Computed values

## KAl(SO₄)₂ [#12]
r2SCAN shifted to the HSE06 gap results
lowest photon energy with direct absorption coefficient α_dir ≥ 1 μm⁻¹: 9.19 eV
calculated absorption onset relative to the band gap: 1.33 eV
lowest photon energy with direct absorption coefficient α_dir ≥ 10 μm⁻¹: 9.82 eV
α_dir(589 nm): 0.00 per μm
photovoltaic efficiency limit of a 0.5 μm film from direct optical transitions: 0.0 %

## Rb₂Al₂Sb₂O₇ [#164], electrons
HSE06+SOC results
Seebeck coefficient S at T = 600 K and doping concentration 1e+18 cm⁻³: -611 μV/K
Seebeck coefficient S at T = 600 K and doping concentration 1e+19 cm⁻³: -414 μV/K
Seebeck coefficient S at T = 600 K and doping concentration 1e+20 cm⁻³: -224 μV/K
Seebeck coefficient S at T = 600 K and doping concentration 1e+21 cm⁻³: -76 μV/K

## CdGe₆Te₇ [#146]
DFT-r2SCAN results
cell volume per atom: 28.2 Å3/atom

## TiNi₄Al₅ [#123]
DFT (LDA) results
electronic density of states near the Fermi level (within about 0.2 eV): 0.487 states/eV per atom

## CuIn₀.₁Al₀.₉Te₂ [#122], random alloy
DFT-HSE06 results
calculated bandgap energy: 2.02 eV

## Mg₁₀In₆Ga [#162]
DFT-r2SCAN results
number of electrons in occupied 5s states per In atom: 1.6
occupied In 5s band center relative to the Fermi level: -5.51 eV
number of electrons in occupied 5p states per In atom: 3.1
occupied In 5p band center relative to the Fermi level: -2.58 eV
number of electrons in occupied 4s states per Ga atom: 1.7
occupied Ga 4s band center relative to the Fermi level: -5.83 eV

## ScTi₄C₅ [#87], spin-orbit: if heavy
linear response in r2SCAN results
electron-phonon coupling constant: 0.28

## FeCo₃Ge [#63]
DFT-r2SCAN results
formation energy: -0.13 eV atom⁻¹

## ScCu₂ [#191]
DFT-r2SCAN results
formation energy: -0.20 eV atom⁻¹

## TaV [Cmcm]
DFT-r2SCAN results
formation energy: -0.07 eV atom⁻¹

## BaMg₂O₃ [#71], electrons
r2SCAN+SOC results
maximum power factor divided by relaxation time at 300 K: 3.7 ×10¹⁰ W/(m K² s)
maximum power factor divided by relaxation time at 600 K: 12 ×10¹⁰ W/(m K² s)
maximum power factor divided by relaxation time at 900 K: 24 ×10¹⁰ W/(m K² s)

## BaAg₇F₁₂ [#204]
DFT-r2SCAN results
average volume of silver atoms by Bader partitioning: 18.0 Å3
average volume of barium atoms by Bader partitioning: 22.4 Å3
average volume of fluorine atoms by Bader partitioning: 13.3 Å3

## La4RuCl5 [C2/m]
r2SCAN+rVV10 results
interband contribution to ε2 at 0.5 eV: 3.1
interband contribution to ε2 at 0.75 eV: 2.7
interband contribution to ε2 at 1 eV: 7.4
interband contribution to ε2 at 1.25 eV: 4.2
interband contribution to ε2 at 1.5 eV: 3.5
interband contribution to ε2 at 2 eV: 3.6

## Cs3Cu2NpCl9 [C2/m]
r2SCAN+rVV10 results
net magnetization: 0.00 μB per atom

## TiCr₂/ZnTe(110) stack
DFT-r2SCAN results
areal energy density of the interface: 0.77 J m⁻²

## CuBiO₃(001) surface [#14], film thickness 16.7 Å
HISS results
calculated bandgap energy: 2.31 eV

## W(110) coating on rhombohedral perovskite-structured LaAlO₃(11−20)
r2SCAN+rVV10 with HSE06 band edges results
Schottky barrier Φn: 1.46 eV

## MoN/H-terminated diamond(001) stack
r2SCAN with HSE06 band edges results
remark: this method failed its lab check
Schottky barrier Φn: 4.88 eV
Schottky barrier Φp: 0.42 eV

## SiN2 [Pa-3], As on Si's site
r2SCAN, against HSE06's band edges results
EC − ED: 2.64 eV
acceptor level above the VBM: 4.35 eV
distance of the deepest charge transition level from the closer band edge: 2.64 eV

## YTh₃O₈ [#12]
DFT-r2SCAN results
me* along a: 1.5 mₑ
me* along b: 3.7 mₑ

## AgZn₄ [#139]
DFT-PBEsol results
remark: doubtful
electronic density of states near the Fermi level (within about 0.4 eV): 0.264 states/eV per atom

## Sc₅In₂Bi [#140]
DFT-r2SCAN results
interband contribution to ε2 at 0.5 eV: 46
interband contribution to ε2 at 0.75 eV: 26
interband contribution to ε2 at 1 eV: 30
interband contribution to ε2 at 1.25 eV: 31
interband contribution to ε2 at 1.5 eV: 24
interband contribution to ε2 at 2 eV: 15

## Na₂SnZrTe₄ [#10]
DFT-PBEsol results
cell volume per atom: 29.7 Å3/atom

## Fr4CuSb2Cl12 [C2/m]
r2SCAN+rVV10 results
mean atoms-in-molecules (AIM) charge on Fr: 0.89 e
mean atoms-in-molecules (AIM) charge on Cu: 0.90 e
mean atoms-in-molecules (AIM) charge on Sb: 1.71 e
mean atoms-in-molecules (AIM) charge on Cl: -0.66 e

## GaGeAsS [#156]
DFT-r2SCAN results
remark: signs depend on the cell's orientation
d22 coefficient for second-harmonic generation: 14.0 pm/V
d31 coefficient for second-harmonic generation: 11.1 pm/V
d33 coefficient for second-harmonic generation: 9.53 pm/V

## BeGeN₂ [#33], electrons
r2SCAN+SOC results
maximum power factor divided by relaxation time at 300 K: 2.4 ×10¹⁰ W/(m K² s)
maximum power factor divided by relaxation time at 600 K: 6.6 ×10¹⁰ W/(m K² s)
maximum power factor divided by relaxation time at 900 K: 13 ×10¹⁰ W/(m K² s)

## Al₄P₃As [#160], -1.5% biaxial strain parallel to (0001), zero out-of-plane strain
DFT-HSE06 results
calculated bandgap energy: 1.89 eV

## monoclinic Cu₂SiS₃, temperature: 300, mass of: S, mass: 127.6
Boltzmann equation in r2SCAN+rVV10, with S's mass set to 127.6 results
relative coherence contribution to the lattice thermal conductivity at 300 K (BTE, r2SCAN, one element's mass changed): 2.93 %
four-phonon contribution to the total scattering rate of heat-carrying phonons at 300 K with one element's mass modified (BTE, r2SCAN): 12.3 %
phonon mean free path at 50% cumulative lattice thermal conductivity at 300 K (BTE, r2SCAN, one element's mass changed): 128.4 nm
lattice thermal conductivity along the a axis at 300 K from the Boltzmann transport equation in r2SCAN with the atomic mass of one element changed: 5.08 W m-1 K-1
phonon thermal conductivity along the b axis at T = 300 K from r²SCAN Boltzmann transport calculations with the mass of one atomic species modified: 4.55 W m-1 K-1
lattice thermal conductivity along the c axis at 300 K (BTE, r2SCAN, one element's mass modified): 5.29 W m-1 K-1

## La₃In₂Sn [#164]
DFT-r2SCAN results
number of electrons in occupied 5p states per In atom: 1.9
occupied In 5p band center relative to the Fermi level: -1.75 eV
number of electrons in occupied 5s states per Sn atom: 1.4
occupied Sn 5s band center relative to the Fermi level: -7.25 eV
number of electrons in occupied 5p states per Sn atom: 2.7
occupied Sn 5p band center relative to the Fermi level: -1.90 eV

## Na3Ca3OsO8 [R-3m]
DFT-HSE06 results
calculated bandgap energy: 1.22 eV

## AgUBr₆ [#162]
r2SCAN+rVV10 results
rigidity modulus: 5.3 GPa
Young modulus: 13.9 GPa
Poisson's ratio: 0.31
ρ: 5.23 g cm⁻³
hydrostatic bulk modulus: 11.6 GPa
universal elastic anisotropy (AU): 5.4

## K2Nb3O5Cl7 [C2/c]
DFT-r2SCAN results
electron effective mass: 13.00 mₑ